DFT results

Formula; Symmetry; Theory; Remark; Result
orthorhombic Ba2SiO4; Pnma; optB86b-vdW; -; "conventional cell volume 443.5 Å³; number of formula units Z 4"
C5H6N2O5; P-1; r2SCAN+rVV10; -; "conventional cell volume (36 atoms) 316.7 Å³; volume per atom 8.796 Å³"
Mo2NiO7; I41/amd; r2SCAN+U+rVV10; -; conventional cell volume (Z = 4) 597.6 Å³
AgSO4; P21/m; DFT-r2SCAN; -; "conventional cell volume 158.4 Å³; number of atoms in the cell 12; volume per atom 13.20 Å³"
AlZr2; P-62m; PET-MAD-S 1.6 (machine-learned potential); -; "conventional cell volume 128.1 Å³; number of formula units Z 2; volume per atom 21.34 Å³"
V8O; P42/mnm; DFT-HSE06; -; conventional cell volume (18 atoms) 219.0 Å³
Ba2ZrTiO6; P4mm; rigid-ion Morse (force field); doubtful; conventional cell volume (10 atoms) 137.7 Å³
VZrHfN3; P63mc; DFT-r2SCAN; -; "conventional cell volume 129.1 Å³; number of atoms in the cell 12"